Task: estimate the r2SCAN+rVV10 result for Ba$_{2}$Si$_{2}$Te$_{5}$ in Pna2$_{1}$.
Answer: energy above hull 0.0 meV/atom, cohesive energy 4.00 eV/atom, density 5.31 g/cm³ and formation energy with spin-orbit coupling -1.040 eV/atom

Task: estimate the r2SCAN+rVV10 result for the (121) surface of Ba3LaS4 in P2/c.
Answer: surface energy 0.54 J/m2

Q: What does r2SCAN+rVV10 give for UHfS$_{4}$ in Imma?
A: The nearest neighbours (Hf–S) is 2.55 Å and the nearest neighbours (U–S) is 2.70 Å.

Q: What does r2SCAN give for SrIn$_{4}$Ga$_{3}$ in P4/mmm?
A: The volume is 25.0 Å³/atom.